Simulation summary

r2SCAN+rVV10 predicts that amorphous 37.9Ta2O5–62.1SiO2 (mol%) (remark: a learned potential made the glass) has a density of 5.23 g/cc.
r2SCAN meta-GGA predicts that orthorhombic Sc3MgAl (Cmcm) has a density of 2.84 g/cc, a ΔE vs. competing phases of 16 meV atom⁻¹, a cohesive energy of 3.70 eV atom⁻¹ and a density of states at the Fermi level of 0.68 per eV per atom.